Calculated properties

[revPBE+D3] Dy-211 (CuDy2BaO5): volume of the unit cell (36 atoms) = 491.8 Å³, volume per atom = 13.66 Å³
[LAK] K2SeI4 in I4/mmm, #139: volume of the conventional unit cell (14 atoms) = 606.3 Å³, volume per atom = 43.31 Å³
[PBEsol] GaAl2PN4 in I-42m: volume of the conventional unit cell = 176.1 Å³, number of formula units Z = 2, volume per atom = 11.01 Å³
[PBE] bismuth oxyselenide in I4/mmm, #139: unit cell volume = 190.9 Å³, number of formula units Z = 2
[HSE06] AgCuK4Sb2 in C2/m, #12: volume of the conventional unit cell (16 atoms) = 543.3 Å³
[r2SCAN+D3(BJ)-ATM] PtNaPS2O2 in Ima2, #46: unit cell volume = 603.6 Å³, number of atoms in the cell = 28, volume per atom = 21.56 Å³
[PBEsol] ZrSiN2O in Cc, #9: conventional cell volume = 306.8 Å³, number of formula units Z = 4, volume per atom = 15.34 Å³
[PBE] ScSrGe in I4/mmm, #139: conventional cell volume (Z = 4) = 331.4 Å³
[r2SCAN+rVV10] InAu in Fm-3m, #225: unit cell volume (8 atoms) = 180.6 Å³
[r2SCAN+rVV10] CdIn4Sb4Se in R3m: conventional cell volume (hexagonal axes) = 1006 Å³, number of atoms in the cell = 30
[MACE-MPA-0 (machine-learned potential)] L12 La3In in Pm-3m: volume of the unit cell = 130.8 Å³, number of atoms in the cell = 4
[HSE06+D3(BJ)] TlSbS3 in Cmc21, #36: volume of the conventional unit cell (Z = 4) = 460.7 Å³